First-principles data

Formula, Symmetry, System, Theory, "Magnetic ions' share of the states at the poorer edge of the gap by DMFT, taken as 0 if there is no gap or a wide band sets it [%]"
Sr₄Tc₅O₁₅, No. 166, "double counting: following, bands: r2scan, kelvin: 600", r2SCAN+DMFT at 600 K, 0.00